Calculated properties

formula, symmetry, method, result
Ga2Zn2O5, "P63/mmc, #194", PBEsol, volume of the conventional unit cell 196.7 Å³; number of formula units Z 2
C4H8I4Sn, "P-421c, #114", rVV10, volume of the conventional unit cell 624.3 Å³; number of formula units Z 2
In2MgSiAs4, "I-42m, #121", r2SCAN, volume of the conventional unit cell (Z = 2) 413.8 Å³
Sn3Ge8C, Pm, revTPSS, volume of the conventional unit cell 283.8 Å³; number of formula units Z 1
L10 PdCu, P4/mmm, N12, volume of the conventional unit cell (Z = 1) 26.52 Å³
CdPt2YCa, "C2, #5", PBEsol, volume of the conventional unit cell 213.4 Å³; number of formula units Z 2
Pb9Si7, Cm, AM05, volume of the conventional unit cell 1009 Å³; number of formula units Z 2
Sn3Pb3S4Te2, "Cm, #8", PET-OMAD-S (machine-learned potential), volume of the conventional unit cell (24 atoms) 648.1 Å³
CoIr2, "I4/mmm, #139", r2SCAN, volume of the conventional unit cell 78.97 Å³; number of formula units Z 2
Ir10Au22Be15, I4/mmm, r2SCAN, volume of the conventional unit cell 1283 Å³; number of atoms in the cell 94; volume per atom 13.65 Å³
In, "Im-3m, #229", PBE, volume of the conventional unit cell (2 atoms) 55.61 Å³
NiAs-type MnSb, P63/mmc, PBE, volume of the conventional unit cell (4 atoms) 81.24 Å³
Al5Mo, "P6322, #182", SCAN+rVV10, volume of the conventional unit cell (Z = 2) 180.6 Å³
Na2KH3, "P-3m1, #164", r2SCAN, volume of the conventional unit cell (6 atoms) 98.76 Å³
Ta2NbSi6, "C222, #21", PBEsol, volume of the conventional unit cell (18 atoms) 258.0 Å³
Al5Rh6Ti, "Cmmm, #65", PET-MAD-S 1.6 (machine-learned potential), volume of the conventional unit cell (24 atoms) 324.6 Å³